First-principles data

[r2SCAN with independent particles and HSE06's gap, where absorption reaches 1 per μm] Mg₂VN₃ (Cmc2₁, No. 36) (remark: by direct transitions alone, 0.38 eV above the indirect gap): absorption onset (α = 1 μm⁻¹) = 3.44 eV
[r2SCAN+rVV10 with independent particles and G0W0's gap, where absorption reaches 1 per μm] Hf₂Ge₂Te₅Se (Cm, No. 8), gap: G0W0, wavelength: 1064, thickness: 500 (remark: 0.32 eV above the gap): absorption onset (α = 1 μm⁻¹) = 0.98 eV